Calculated properties

optB88-vdW predicts that Ti4PdCu [Cmmm] (remark: doubtful: it includes the strain energy of another functional's geometry) has a ΔE (vs. P4/mmm phase) of -3.36 meV per atom.